formula & space group & method & remark & result \\
\hline
SmBiMoO$_5$ & P4/m & r²SCAN+rVV10 & 4f moments left out; the magnetic order is undecided & largest atomic moment 0.33 μB; magnetisation 0.00 T \\
Gd2MgCrO6 & P-1 & r²SCAN+U & - & formation energy -3.15 eV/atom \\